tetragonal BeC2O4 in I4/mcm, tetragonal by r²SCAN+rVV10 → total magnetic moment per atom 0.00 Bohr magnetons per atom
trigonal Th2CO2 in P-3m1, trigonal by DFT (r2SCAN) → total magnetic moment per atom 0.00 Bohr magnetons per atom
monoclinic Na3Cd2TaO6 in C2/m, monoclinic by DFT (r2SCAN) → total magnetic moment per atom 0.00 Bohr magnetons per atom
Ba2SrWO6 in C2/m by r²SCAN+rVV10 → total magnetic moment per atom 0.00 Bohr magnetons per atom
monoclinic Na3Ga3S4 in C2/m, monoclinic by DFT (r2SCAN) → total magnetic moment per atom 0.00 Bohr magnetons per atom
hexagonal EuMgAs2 in P63/mmc, hexagonal by DFT (r2SCAN) → total magnetic moment per atom 0.00 Bohr magnetons per atom
monoclinic Na5FeS4 in P21/m, monoclinic by r²SCAN+rVV10 → total magnetic moment per atom 0.00 Bohr magnetons per atom
cubic Tl3AsTe3 in P213, cubic by r²SCAN+rVV10 → total magnetic moment per atom 0.00 Bohr magnetons per atom
tetragonal Ni8Te in I4/mmm, tetragonal by r²SCAN+rVV10 → total magnetic moment per atom 0.44 Bohr magnetons per atom
triclinic RbFeSi2O6 in P1, triclinic by r²SCAN+U → total magnetic moment per atom 0.00 Bohr magnetons per atom
monoclinic PtRh2O4 in C2/m, monoclinic by DFT (r2SCAN) → total magnetic moment per atom 0.00 Bohr magnetons per atom
Rb2PbAs2 in Ibam by hybrid DFT (HSE06) → total magnetic moment per atom 0.00 Bohr magnetons per atom
C15 CaPt2 in Fd-3m, cubic by DFT (r2SCAN) → total magnetic moment per atom 0.00 Bohr magnetons per atom
Zr3TiPt2 in Fd-3m by DFT (r2SCAN) → total magnetic moment per atom 0.00 Bohr magnetons per atom
hexagonal KMo3Te3 in P63/m, hexagonal by r²SCAN+rVV10 → total magnetic moment per atom 0.00 Bohr magnetons per atom
tetragonal Ga3(AsO4)(PO4)2 in I-4, tetragonal by DFT (r2SCAN) → total magnetic moment per atom 0.00 Bohr magnetons per atom
hexagonal NdCrGe3 in P63/mmc, hexagonal by DFT (PBE) (remark: 4f moments left out) → total magnetic moment per atom 0.28 Bohr magnetons per atom
cubic KBiF6 in Ia-3, cubic by r²SCAN+rVV10 → total magnetic moment per atom 0.00 Bohr magnetons per atom
monoclinic LaBiReO5 in C2/m, monoclinic by DFT (r2SCAN) → total magnetic moment per atom 0.00 Bohr magnetons per atom
trigonal CoNi3Al2 in P-3m1, trigonal by DFT (r2SCAN) → total magnetic moment per atom 0.00 Bohr magnetons per atom
stannite Cu2ZnGeS4 in I-42m by DFT (r2SCAN) → total magnetic moment per atom 0.00 Bohr magnetons per atom
monoclinic La2HgS2Br4 in C2/m, monoclinic by DFT (r2SCAN) → total magnetic moment per atom 0.00 Bohr magnetons per atom
orthorhombic Ag2CdGeS4 in Pna21, orthorhombic by r²SCAN+rVV10 → total magnetic moment per atom 0.00 Bohr magnetons per atom
YAsOSe2 in C2/c by DFT (r2SCAN) → total magnetic moment per atom 0.00 Bohr magnetons per atom
benitoite (BaTiSi3O9) by r²SCAN+rVV10 → total magnetic moment per atom 0.00 Bohr magnetons per atom
trigonal SrCd2Br6 in P-31m, trigonal by rev-vdW-DF2 → total magnetic moment per atom 0.00 Bohr magnetons per atom
Bi2S3 in P-3m1 by r²SCAN+D4 → total magnetic moment per atom 0.00 Bohr magnetons per atom
tetragonal MnPt2Be in I4/mmm, tetragonal by DFT (r2SCAN) → total magnetic moment per atom 0.00 Bohr magnetons per atom
ScZr2O5Br in Pmmn by r²SCAN+D4 → total magnetic moment per atom 0.00 Bohr magnetons per atom
orthorhombic BaMg2Pd in Cmcm, orthorhombic by DFT (r2SCAN) → total magnetic moment per atom 0.00 Bohr magnetons per atom
MnP2O6 in P-31m by DFT (PBEsol) → total magnetic moment per atom 0.56 Bohr magnetons per atom
orthorhombic KNaSe3 in Cmc21, orthorhombic by DFT (r2SCAN) → total magnetic moment per atom 0.00 Bohr magnetons per atom